Computed values

Crystal, Symmetry, System, Theory, Remark, Energy of substitution [eV]
tetragonal InSn2Sb3, I4/mmm, "point defect S_Sb (next to 1 In and 5 Sn), 1 of 15 replaced", DFT (LDA), doubtful: it includes the strain energy of another functional's geometry, -1.00